Computed values

Ni2 Te1 Y2 in No. 187, biaxial ε∥ = +1%, (0001) plane
functional: PBEsol
lowest optical phonon frequency at Γ (imaginary shown as negative): 83.37 cm-1